Simulation summary

formula & space group & system & functional & result \\
\hline
SrMg5P4 & P-3m1 & (0001) surface, ending in half a plane of Mg over P & r²SCAN & outward displacement of the outermost Mg atoms relative to the slab centre -0.74 angstrom \\
Ba2InO3F & P4/nmm & (100) surface, ending in Ba2InO3F over Ba2InO3F & r²SCAN & outward displacement of the outermost In atoms relative to the slab centre -0.04 angstrom; outward displacement of the outermost F atoms relative to the slab centre -0.56 angstrom \\
AgSbSO$_{2}$F$_{6}$ & No. 14 & (1 0 $\bar{1}$) facet, terminated by 4 F over F & r²SCAN & outward displacement of the outermost F atoms relative to the slab centre -0.08 angstrom \\
PrPt & No. 63 & (1 1 0) facet, terminated by Pt over Pr & r²SCAN & outward displacement of the outermost Pt atoms relative to the slab centre -0.28 angstrom \\
BaPt2Ga2 & P21/c & (110) surface, ending in Ba over BaGa & r²SCAN & outward displacement of the outermost Ba atoms relative to the slab centre -0.07 angstrom \\
V$_{3}$(P$_{2}$S$_{6}$)$_{2}$ & No. 5 & (1 0 1) facet, terminated by half a layer of S over 2 P, half a layer of S and V$_{3}$S$_{8}$ & r2SCAN+rVV10 & outward displacement of the outermost S atoms relative to the slab centre -0.33 angstrom \\
PdAuBi$_{2}$ & No. 164 & (0001) facet, terminated by half a layer of Au over Bi & r²SCAN & outward displacement of the outermost Au atoms relative to the slab centre -0.22 angstrom \\
Ba$_{3}$Mn$_{2}$PtO$_{9}$ & No. 166 & (10$\bar{1}$4) facet, terminated by half a layer of Mn$_{2}$O$_{2}$ over 2 O & r2SCAN+U & outward displacement of the outermost Mn atoms relative to the slab centre 0.05 angstrom; outward displacement of the outermost O atoms relative to the slab centre 0.43 angstrom \\
BaIn$_{4}$ & No. 139 & (1 1 2) facet, terminated by In over BaIn$_{2}$ & r²SCAN & outward displacement of the outermost In atoms relative to the slab centre -0.20 angstrom \\
Ta$_{3}$SiN & No. 63 & (1 3 0) facet, terminated by Si over Ta & r²SCAN & outward displacement of the outermost Si atoms relative to the slab centre 0.09 angstrom \\
Sc$_{2}$TeSe$_{2}$ & No. 71 & (0 1 0) facet, terminated by Sc$_{2}$TeSe$_{2}$ over Sc$_{2}$TeSe$_{2}$ & r2SCAN+rVV10 & outward displacement of the outermost Sc atoms relative to the slab centre -0.16 angstrom; outward displacement of the outermost Se atoms relative to the slab centre 0.06 angstrom; outward displacement of the outermost Te atoms relative to the slab centre 0.57 angstrom \\
wurtz-stannite Cu$_{2}$MgSiS$_{4}$ & - & (0 1 0) facet, terminated by 2 S over 2 Cu & r²SCAN & outward displacement of the outermost S atoms relative to the slab centre 0.07 angstrom \\
Tl$_{4}$Nb$_{2}$S$_{11}$ & No. 2 & (0 0 1) facet, terminated by Tl over S & r2SCAN+rVV10 & outward displacement of the outermost Tl atoms relative to the slab centre -0.18 angstrom \\
thortveitite-type Sc$_{2}$Ge$_{2}$O$_{7}$ & - & (1 1 1) facet, terminated by O over O and Sc & r²SCAN & outward displacement of the outermost O atoms relative to the slab centre -0.08 angstrom \\
CaNiGa$_{2}$ & No. 63 & (0 0 1) facet, terminated by Ga over CaNi & r²SCAN & outward displacement of the outermost Ga atoms relative to the slab centre -0.15 angstrom \\
Sr$_{3}$NiInO$_{6}$ & No. 15 & (0 0 1) facet, terminated by half a layer of Ni over O & r2SCAN+U & outward displacement of the outermost Ni atoms relative to the slab centre -0.17 angstrom \\
C$_{12}$H$_{22}$CaO$_{14}$ & No. 5 & (1 0 1) facet, terminated by H (out of HO$_{2}$) over O, H, 2 H, 2 O (out of HO$_{2}$) and H & r2SCAN+rVV10 & outward displacement of the outermost H atoms relative to the slab centre -0.41 angstrom \\
Sr$_{3}$NF$_{3}$ & No. 221 & (2 1 0) facet, terminated by half a layer of SrF$_{2}$ over Sr$_{2}$NF & r²SCAN & outward displacement of the outermost Sr atoms relative to the slab centre -0.08 angstrom \\
Ca$_{5}$Ga$_{2}$Sb$_{6}$ & No. 55 & (1 1 0) facet, terminated by Ga over Sb & r2SCAN+rVV10 & outward displacement of the outermost Ga atoms relative to the slab centre -0.52 angstrom \\
W$_{3}$Al & No. 223 & (1 0 0) facet, terminated by half a layer of W over W$_{2}$Al & r²SCAN & outward displacement of the outermost W atoms relative to the slab centre -0.17 angstrom \\
AgMoO$_{2}$(PO$_{4}$) & No. 14 & (0 0 1) facet, terminated by Ag (out of AgO$_{2}$) over half a layer of O, O, 2 O (out of AgO$_{2}$) and AgMo$_{2}$OP & r²SCAN & outward displacement of the outermost Ag atoms relative to the slab centre -0.54 angstrom \\
Zn$_{2}$Ni$_{11}$O$_{13}$ & No. 71 & (0 1 1) facet, terminated by half a layer of Ni over O, Ni, O, Zn, O, Ni, O, Ni, O, Ni, O and Ni & r2SCAN+U & outward displacement of the outermost Ni atoms relative to the slab centre -0.10 angstrom \\
Hf3NbC4 & R-3m & (0001) surface, ending in half a plane of Nb over C & r²SCAN & outward displacement of the outermost Nb atoms relative to the slab centre -0.29 angstrom \\
olivine-type NaHoGeO$_{4}$ & - & (1 0 1) facet, terminated by half a layer of Na over 3 O & r²SCAN & outward displacement of the outermost Na atoms relative to the slab centre -0.30 angstrom \\
Sr2WO5 & C2/c & (001) surface, ending in half a plane of O over Sr & r²SCAN & outward displacement of the outermost O atoms relative to the slab centre -0.01 angstrom \\
HfGeS & No. 129 & (1 0 0) facet, terminated by half a layer of HfGeS over HfGeS & r²SCAN & outward displacement of the outermost Hf atoms relative to the slab centre -0.50 angstrom; outward displacement of the outermost S atoms relative to the slab centre -0.01 angstrom; outward displacement of the outermost Ge atoms relative to the slab centre 0.06 angstrom \\
MnCo2Al4 & R-3m & (01-12) surface, ending in half a plane of Mn over Al & r²SCAN & outward displacement of the outermost Mn atoms relative to the slab centre -0.12 angstrom \\
Bi$_{2}$InS$_{4}$Cl & No. 12 & (1 0 $\bar{1}$) facet, terminated by S over S and Bi & r2SCAN+rVV10 & outward displacement of the outermost S atoms relative to the slab centre -0.01 angstrom \\